PBEsol+SOC gives MnC2N2SeS (space group Cm) (remark: not the ground state) a net moment per formula unit of 5.00 μB. r2SCAN+rVV10 predicts that Sc(AsF6)F2 (space group R-3m) has a net moment per formula unit of 0.00 μB. DFT (r2SCAN) gives SrIr2Al4 (space group I4/mcm) a net moment per formula unit of 0.00 μB. LDA (VWN) gives Co1 Ni1 Pd1 Pt1 (space group Pmmm) (remark: another spin order may be lower) a net moment per formula unit of 3.43 μB. DFT (r2SCAN) predicts that LaRu2 (space group P63/mmc) has a net moment per formula unit of 0.00 μB. DFT (r2SCAN) predicts that Pt1 Si11 Y16 (space group P-4) has a net moment per formula unit of 0.00 μB. hybrid DFT (HSE06) gives Al2 Ba1 Ge1 S6 (space group P1) a net moment per formula unit of 0.00 μB. HSE12s predicts that Cl6 Cr1 Na1 Tl2 (space group P-3m1) (remark: other calculations of this phase find no net moment) has a net moment per formula unit of 3.0 μB.